[revTPSS] δ3-molybdenum mononitride: m_spin(Mo) = 0.00 μB